First-principles data

P21/c MoO2(10-1) on I4/mcm W2B(101); r2SCAN+rVV10; work of interfacial separation: 3.08 J/m²; minimum atom–atom distance between film and substrate: 1.88 Å; work function of the film minus that of the substrate: 1.71 eV
orthorhombic KCuO2 (010) with an orthorhombic CrB (111) overlayer; r2SCAN+rVV10 (remark: this method failed a lab check: work of separation); work of interfacial separation: 0.29 J/m²
orthorhombic InGaN2 (100) [wurtzite (11-20)] with a cubic GaP (110) overlayer; r2SCAN+rVV10; work of interfacial separation: 1.30 J/m²; minimum atom–atom distance between film and substrate: 1.73 Å; interfacial dipole: 0.518 eV
F-43m ZnS(110) on C2/m Al2O3(100); r2SCAN+rVV10; work of interfacial separation: 0.36 J/m²; minimum atom–atom distance between film and substrate: 2.24 Å; interfacial dipole: 0.32 eV
I4mm Pb2ZrTiO6(110) [perovskite (100)] on I-42d MgGeAs2(001); r2SCAN+rVV10; work of interfacial separation: 1.09 J/m²; minimum atom–atom distance between film and substrate: 2.00 Å; interfacial dipole: -1.28 eV
Fd-3m NdMg2(110) on Cmcm TiSi2(021); r2SCAN+rVV10; work of interfacial separation: 2.51 J/m²; minimum atom–atom distance between film and substrate: 2.59 Å; work function of the film minus that of the substrate: -1.67 eV
Pmmn Cu3Al(001) on Fm-3m BaTe(100); r2SCAN+rVV10 (remark: this method failed a lab check: work of separation); work of interfacial separation: 0.934 J/m²
orthorhombic HfTe5 (010) with a L21 Co2MnAl (111) overlayer; r2SCAN+rVV10; work of interfacial separation: 2.21 J/m²; minimum atom–atom distance between film and substrate: 2.47 Å; work function of the film minus that of the substrate: -0.30 eV
rhombohedral MoB2 (10-14) with an orthorhombic ScSi (010) overlayer, coincidence cell 2; r2SCAN+rVV10; work of interfacial separation: 2.52 J/m²; minimum atom–atom distance between film and substrate: 2.28 Å; work function of the film minus that of the substrate: -2.05 eV
Cm ScAl3N4(010) [wurtzite (11-20)] on P63mc GaN(11-20); r2SCAN+rVV10; work of interfacial separation: 4.29 J/m²; minimum atom–atom distance between film and substrate: 1.90 Å; interfacial dipole: -1.29 eV
fluorite-type CaF2 (111)/AgMg (110) interface; r2SCAN+rVV10 (remark: this method failed a lab check: a work of adhesion's change between two substrates); work of separation (WoS): 0.50 J/m²; W_ad (capped at 2γ_metal): 0.50 J/m²; wetting angle θ: 123 degrees
Fm-3m Ag(100) on Fm-3m KH(100); r2SCAN+rVV10 (remark: this method failed a lab check: work of separation); work of interfacial separation: 0.558 J/m²
bilayer NbF4; r2SCAN+rVV10; interlayer separation energy: 0.428 J/m²; interlayer gap between outermost atomic planes: 0.134 Å
rhombohedral KLaO2 (0001) with a hexagonal ScAl3C3 (0001) overlayer; r2SCAN+rVV10; work of interfacial separation: 1.81 J/m²; minimum atom–atom distance between film and substrate: 2.21 Å; interfacial dipole: 4.57 eV
P63/mmc LaSeF(0001) on F-43m InP(111)B, fit 2; r2SCAN+rVV10; work of interfacial separation: 0.889 J/m²; minimum atom–atom distance between film and substrate: 2.27 Å; interfacial dipole: -1.35 eV
B2 TbMg (110) with a bcc Nb (110) overlayer; r2SCAN+rVV10; work of interfacial separation: 2.86 J/m²; minimum atom–atom distance between film and substrate: 3.02 Å; work function of the film minus that of the substrate: 1.03 eV
c-BN (111)B with a tetragonal CoGa3 (111) overlayer; r2SCAN+rVV10 (remark: this method failed a lab check: work of separation); work of interfacial separation: 2.37 J/m²
orthorhombic RuP2 (010) with a tetragonal ZrH2 (101) overlayer; r2SCAN+rVV10 (remark: this method failed a lab check: work of separation); work of interfacial separation: 2.20 J/m²
fcc Co (111) with a fluorite-type PrH2 (111) overlayer; r2SCAN+rVV10; work of interfacial separation: 2.41 J/m²; minimum atom–atom distance between film and substrate: 1.71 Å; work function of the film minus that of the substrate: -2.13 eV
orthorhombic YGe3 (010) with a cubic FeCo (110) overlayer; r2SCAN+rVV10; work of interfacial separation: 3.58 J/m²; minimum atom–atom distance between film and substrate: 2.42 Å; work function of the film minus that of the substrate: 0.21 eV
cubic GaSb (110) with a tetragonal Ni3P (110) overlayer; r2SCAN+rVV10 (remark: this method failed a lab check: work of separation); work of interfacial separation: 1.57 J/m²
hexagonal CaIn2P2 (10-10) with a cubic SrZrO3 (110) overlayer; r2SCAN+rVV10; work of interfacial separation: 0.49 J/m²; minimum atom–atom distance between film and substrate: 2.20 Å; interfacial dipole: -0.52 eV
F-43m BAs(110) on Pnma GeS(100); r2SCAN+rVV10; work of interfacial separation: 0.576 J/m²; minimum atom–atom distance between film and substrate: 1.93 Å; interfacial dipole: 0.162 eV
P63/mmc InSe(0001) on Pbcm PbO(100); r2SCAN+rVV10; work of interfacial separation: 0.28 J/m²; minimum atom–atom distance between film and substrate: 3.75 Å; interfacial dipole: 0.24 eV